Formula & Symmetry & Theory & Result \\
\hline
Ca₄MgAg & F4̄3m, no. 216 & DFT-r2SCAN & Ca 3d partial density of states at the Fermi level per eV per Ca atom 0.78; Ag 4d partial density of states at the Fermi level per eV per Ag atom 0.024 \\
Ca₃LaIn₂ & Pmc2₁, no. 26 & DFT-r2SCAN & principal EFG component V_zz at the La site 7.02 ×10²¹ V/m²; asymmetry parameter η of the La EFG tensor 0.02; absolute value of the nuclear quadrupole coupling constant of lanthanum 34.9 MHz; highest NQR transition frequency for La 7.49 MHz \\
Ca₂Pd₃PtSn₄ & P4̄m2, no. 115 & DFT-r2SCAN & interband ε_2 at 0.5 eV 49; interband ε_2 at 0.75 eV 61; interband ε_2 at 1 eV 34; interband ε_2 at 1.25 eV 28; interband ε_2 at 1.5 eV 19; interband ε_2 at 2 eV 8.8 \\
BaTe(100) with a CaMgC₂O₆(101̄4) overlayer & - & r2SCAN+rVV10 & work of separation W_sep 0.648 J/m²; shortest nearest-neighbor distance across the interface 2.71 Å; interface dipole 0.151 eV \\